Calculated properties

Crystal; Symmetry; Functional; Result
La2Se3; P-3m1; r2SCAN+rVV10; "electron density-of-states effective mass 2.4 m_e; 300 K effective density of conduction-band states NC 9.1e+19 cm⁻³; ΔE to next CB 0.00 eV; hole effective mass mp* 0.49 m_e; mh* (DOS) 0.46 m_e; effective density of states at the valence band edge at 300 K 7.8e+18 cm⁻³"
monoclinic CaAg(SeO4)2; C2/m; r2SCAN and HSE06; "centre of the most intense infrared absorption band 793 cm-1; IR intensity of the most intense mode 1913 km/mol; total intensity of the IR-active modes 6999 km/mol; highest infrared-active longitudinal optical mode frequency 958 cm-1"